formula & symmetry & method & result \\
\hline
HgNa2SiS4 & I-4, tetragonal & r²SCAN+rVV10 & volume of the conventional unit cell (16 atoms) 380.2 Å³ \\
ReW & Cmmm, orthorhombic & PBEsol & volume of the unit cell 60.73 Å³; number of formula units Z 2; volume per atom 15.18 Å³ \\